Simulation summary

orthorhombic VPbO3Cl in No. 62, T = 300 K / r2SCAN+rVV10 / lattice thermal conductivity (a) 0.75 W/(m K) / lattice thermal conductivity (b) 4.2 W/(m K) / lattice thermal conductivity (c) 0.83 W/(m K)